Simulation summary

[r²SCAN+rVV10] Tl3Cr2PaSe6 (C2/m): mean net atomic charge of Tl from Bader analysis = 0.49 e, mean net atomic charge of Cr from Bader analysis = 1.16 e, mean net atomic charge of Pa from Bader analysis = 2.11 e, mean net atomic charge of Se from Bader analysis = -0.99 e
[r²SCAN] Ca2Pd4Sn3Bi (P-4m2): mean net atomic charge of Ca from Bader analysis = 1.47 e, mean net atomic charge of Pd from Bader analysis = -0.86 e, mean net atomic charge of Sn from Bader analysis = 0.17 e, mean net atomic charge of Bi from Bader analysis = 0.01 e
[r²SCAN+rVV10] K2Mg3Br8 (C2/m): mean net atomic charge of K from Bader analysis = 0.85 e, mean net atomic charge of Mg from Bader analysis = 1.72 e, mean net atomic charge of Br from Bader analysis = -0.86 e
[r²SCAN] BaY2GeN4 (Cmcm): mean net atomic charge of Ba from Bader analysis = 1.41 e, mean net atomic charge of Y from Bader analysis = 2.02 e, mean net atomic charge of Ge from Bader analysis = 1.81 e, mean net atomic charge of N from Bader analysis = -1.81 e
[r²SCAN+U+rVV10] C4H16Mo4N2O14 (P-1): mean net atomic charge of N from Bader analysis = -1.12 e, mean net atomic charge of H from Bader analysis = 0.26 e, mean net atomic charge of Mo from Bader analysis = 2.84 e, mean net atomic charge of C from Bader analysis = 0.25 e, mean net atomic charge of O from Bader analysis = -1.03 e
[r²SCAN+rVV10] BaScBi2 (C2/m): mean net atomic charge of Ba from Bader analysis = 1.27 e, mean net atomic charge of Sc from Bader analysis = 1.50 e, mean net atomic charge of Bi from Bader analysis = -1.38 e
[r²SCAN+rVV10] HfNbTe4 (P-3m1): mean net atomic charge of Hf from Bader analysis = 1.76 e, mean net atomic charge of Nb from Bader analysis = 1.27 e, mean net atomic charge of Te from Bader analysis = -0.76 e
[r²SCAN] Ag4Au5 (I4/mmm): mean net atomic charge of Ag from Bader analysis = 0.15 e, mean net atomic charge of Au from Bader analysis = -0.12 e